Simulation summary

r²SCAN run on WAs6O12 in R-3 finished: unit-cell volume (hexagonal axes, 57 atoms) = 878.9 Å³
GGA-PBEsol run on D019 Fe3Sn in P63/mmc finished: unit-cell volume = 105.6 Å³, number of atoms in the cell = 8
GGA-PBEsol run on orthorhombic CoHf4 in Ibam finished: unit-cell volume = 383.1 Å³, number of formula units Z = 4, volume per atom = 19.16 Å³
SevenNet-l3i5 (machine-learned potential) run on trigonal Al2C4TaTi5 in P3m1 finished: unit-cell volume (12 atoms) = 154.7 Å³
spline MEAM (force field) run on cubic titanium in Im-3m finished: unit-cell volume (2 atoms) = 35.02 Å³, volume per atom = 17.51 Å³
GGA-PBE run on monoclinic Ge3Ni3PtSi in Pm finished: unit-cell volume = 113.3 Å³, number of atoms in the cell = 8
GGA-PBEsol run on In6GaBi in P4/mmm finished: unit-cell volume (Z = 1) = 204.0 Å³
r²SCAN run on tetragonal Al5Cr2Zr in I4/mmm finished: unit-cell volume (Z = 2) = 253.6 Å³